HSE06 run on ZrNbN [#129] finished: unit-cell volume (6 atoms) = 85.78 Å³, volume per atom = 14.30 Å³
PET-OMat-S (machine-learned potential) run on SbAsTa2O8 [#1] finished: unit-cell volume = 164.2 Å³, number of formula units Z = 1
LDA run on WNbGe2Si2 [#38] finished: unit-cell volume (Z = 4) = 348.7 Å³, volume per atom = 14.53 Å³
rev-vdW-DF2 run on CaSb2Br2 [#166] finished: unit-cell volume (hexagonal axes, 15 atoms) = 513.9 Å³